DFT results

| crystal | symmetry | theory | result |
|---|---|---|---|
| Ra3Ca2Si2N6 | C2/c | r²SCAN | Si 3p orbital occupancy per atom 1.2; DOS-weighted average of E − E_VBM over occupied Si 3p states -3.52 eV; N 2p orbital occupancy per atom 4.7; DOS-weighted average of E − E_VBM over occupied N 2p states -1.87 eV |
| Ca3VI8 (calcium vanadium iodide) | R-3m, rhombohedral | r²SCAN+U+rVV10 | V 3d orbital occupancy per atom 3.7; DOS-weighted average of E − E_VBM over occupied V 3d states -0.58 eV; I 5p orbital occupancy per atom 5.6; DOS-weighted average of E − E_VBM over occupied I 5p states -1.86 eV |
| AlKP2S7 | C2, monoclinic | r²SCAN | K 3p orbital occupancy per atom 6.0; DOS-weighted average of E − E_VBM over occupied K 3p states -13.03 eV; Al 3p orbital occupancy per atom 1.7; P 3p orbital occupancy per atom 2.8; S 3p orbital occupancy per atom 4.6; DOS-weighted average of E − E_VBM over occupied S 3p states -2.27 eV |
| Li3GaB2O6 | P-1, triclinic | r²SCAN | Ga 4s orbital occupancy per atom 0.5; DOS-weighted average of E − E_VBM over occupied Ga 4s states -6.50 eV; Ga 4p orbital occupancy per atom 0.8; DOS-weighted average of E − E_VBM over occupied Ga 4p states -4.23 eV; B 2p orbital occupancy per atom 1.0; DOS-weighted average of E − E_VBM over occupied B 2p states -4.17 eV |